First-principles data

1. CuFe2Rh3S8 [R3m]: r²SCAN hydrostatic pressure coefficient of the energy gap -4.8 meV/GPa, calculated band gap volume deformation potential 0.51 eV, calculated volume deformation potential of the minimum direct band gap 1.13 eV, d ln μ/d ln V of the magnetic moment μ 0.55, bulk modulus −V(∂P/∂V) 105 GPa
2. orthorhombic PdCu [Pnma]: GGA-PBEsol (remark: doubtful) DOS within ~0.4 eV of E_F 0.783 states/eV per atom
3. LaSc2Ir9 [R-3m]: r²SCAN imaginary dielectric function ε_2 (interband only) at 0.5 eV 112, imaginary dielectric function ε_2 (interband only) at 0.75 eV 68, imaginary dielectric function ε_2 (interband only) at 1 eV 63, imaginary dielectric function ε_2 (interband only) at 1.25 eV 57, imaginary dielectric function ε_2 (interband only) at 1.5 eV 46, imaginary dielectric function ε_2 (interband only) at 2 eV 33
4. orthorhombic Ni4PtZn [Cmmm]: r²SCAN site-projected magnetic moment of Pt 0.13 μB, site-projected magnetic moment of Zn -0.03 μB
5. Mg3V2O8 [Cmce], holes: r²SCAN + spin-orbit coupling thermoelectric power (TEP) at 600 K with doping of 1e+18 per cubic centimetre 763 μV/K, thermoelectric power (TEP) at 600 K with doping of 1e+19 per cubic centimetre 565 μV/K, thermoelectric power (TEP) at 600 K with doping of 1e+20 per cubic centimetre 368 μV/K, thermoelectric power (TEP) at 600 K with doping of 1e+21 per cubic centimetre 180 μV/K
6. K3Na2TlF6 [C2/m]: r²SCAN calculated energy gap 4.27 eV
7. (11-1) monoclinic Rb5Gd2Sc3O10 surface [C2/m]: r²SCAN+rVV10 E_surf 0.83 J m-2
8. tetragonal La3Y [I4/mmm]: r²SCAN ε_1 at 633 nm -12, imaginary dielectric function ε_2(633 nm) 20
9. (103) tetragonal Zn2GeS4 surface [I-4]: r²SCAN (remark: may be polar) E_surf 0.64 J m-2
10. trigonal Hf2Nb2CN3 [P-3m1]: WC average volume per atom 11.2 Å^3/atom
11. triclinic BOS [P1]: r²SCAN+rVV10 elastic constant C24 2.0 GPa, elastic constant C25 0.8 GPa, elastic constant C26 -1.2 GPa, elastic constant C34 7.4 GPa, elastic constant C35 0.6 GPa, elastic constant C36 -0.5 GPa
12. cubic perovskite AgZnF3, free holes: r²SCAN + spin-orbit coupling thermoelectric power (TEP) at 300 K with doping of 1e+18 per cubic centimetre 728 μV/K, thermoelectric power (TEP) at 300 K with doping of 1e+19 per cubic centimetre 530 μV/K, thermoelectric power (TEP) at 300 K with doping of 1e+20 per cubic centimetre 332 μV/K, thermoelectric power (TEP) at 300 K with doping of 1e+21 per cubic centimetre 135 μV/K
13. monoclinic Cu3POSe3 [Cm]: r²SCAN maximum TSM electromechanical coupling k² 2.8 %, maximum clamped-film piezoelectric constant e_31,f 0.32 C/m2, maximum piezoelectric energy-harvesting figure of merit (FOM) 1.1 GPa
14. hexagonal Zr2PdAl3 [P63/mmc]: r²SCAN Pd NQCC (absolute value) 57.3 MHz, highest-frequency Pd NQR line 17.2 MHz, zz component of the Al electric-field-gradient tensor in its principal axis system 1.23 ×10²¹ V/m², EFG asymmetry parameter η at the Al site 0.76, Al NQCC (absolute value) 4.34 MHz, highest-frequency Al NQR line 1.20 MHz
15. CdI2-type VI2: r²SCAN+U+rVV10 and HSE06 position of the strongest infrared absorption band 192 1/cm, intensity of the strongest IR band 157 km/mol, IR intensity summed over all modes 177 km/mol, highest longitudinal-optic (LO) polar mode frequency 222 1/cm
16. Ca2Nb2O7 [C2/m], holes: HSE06 + spin-orbit coupling maximum PF/τ at 300 K 22 ×10¹⁰ W/(m K² s), maximum PF/τ at 600 K 31 ×10¹⁰ W/(m K² s), maximum PF/τ at 900 K 32 ×10¹⁰ W/(m K² s)
17. film of a-Al0.9Y0.1O0.91N0.39 on GaN: r²SCAN with hybrid band edges (remark: a learned potential made the glass) hole barrier height 0.288 eV
18. Ca2Pd2Pt6P [Amm2]: r²SCAN imaginary dielectric function ε_2 (interband only) at 3 eV 12, imaginary dielectric function ε_2 (interband only) at 5 eV 5.3
19. (01-12) trigonal Ba4Ir2O9 surface [P-3m1], outermost layer a half-occupied layer of O, subsurface Ir, 2 O and BaO: r²SCAN directionally averaged tensile surface stress -0.5 N/m
20. KHg2F8 [P-1]: r²SCAN minimum mercury–fluorine bond distance d_min 1.97 Å, minimum potassium–fluorine bond distance d_min 2.77 Å
21. (010) orthorhombic TaNb2Mo3 surface [Cmmm], film thickness 6.9 Å: HSE calculated energy gap 0.00 eV
22. monoclinic Mg6SiGe3 [Cm]: WC DOS within ~0.4 eV of E_F 0.298 states/eV per atom
23. rhombohedral K8CmO6 [R-3]: r²SCAN Cm spin moment magnitude (with SOC) 5.68 μB, net spin moment μ_S from a spin-orbit calculation 5.83 μB per formula unit
24. tetragonal Sr2AgAu3Sn4 [P-4m2]: r²SCAN ρλ product along the least favorable axis 22.5 ×10⁻¹⁶ Ω m²